Calculated properties

cubic K4CaU3O12 (potassium calcium uranium oxide) (No. 229) was studied in GW (G0W0@r2SCAN), where its quasi-particle pole strength at the valence band top equals 0.74 and its spectral weight of the quasiparticle peak at the CBM equals 0.69.
Within GW (G0W0@r2SCAN), monoclinic Ca3Co2O6 (calcium cobalt oxide) (No. 15) is found to have a quasi-particle pole strength at the valence band top of 0.64 and a spectral weight of the quasiparticle peak at the CBM of 0.60.
monoclinic MnO(SeO4) (No. 15) was studied in GW (G0W0@r2SCAN), where its quasi-particle pole strength at the valence band top equals 0.66 and its spectral weight of the quasiparticle peak at the CBM equals 0.67.
Within GW (G0W0@r2SCAN), hexagonal LaHBr2 (No. 194) is found to have a quasi-particle pole strength at the valence band top of 0.79 and a spectral weight of the quasiparticle peak at the CBM of 0.78.
Within GW (G0W0@r2SCAN), InGa7N8 (Cm) is found to have a quasi-particle pole strength at the valence band top of 0.78, a spectral weight of the quasiparticle peak at the CBM of 0.81 and a calculated fundamental gap including spin–orbit effects of 2.90 eV.